Simulation summary

Ca2CrNbO6 [Fm-3m, #225] by r²SCAN+SOC => magnetocrystalline anisotropy (MCA) -0.011 meV per magnetic atom
CaTm2S4 [Pnma, #62] by r2SCAN => rms atomic displacement of calcium per Cartesian direction at 0 K 0.052 angstrom, rms atomic displacement of thulium per Cartesian direction at 0 K 0.034 angstrom, rms atomic displacement of sulfur per Cartesian direction at 0 K 0.050 angstrom
Sc2ZnGa3 [Fmmm, #69] by r2SCAN => atomic volume 17.4 Å3/atom
silicon tetrabromide [C2/c, #15], 8 GPa by EV93 => conduction-band effective mass 1.24 m_e